Within PBEsol, Pt3Ni3Cd2 (Pmmm) is found to have a longitudinal wave speed cL in a polycrystal of 4.419 km/s, a vt (polycrystal) of 2.122 km/s and a θD from the mean sound velocity of 293.4 K.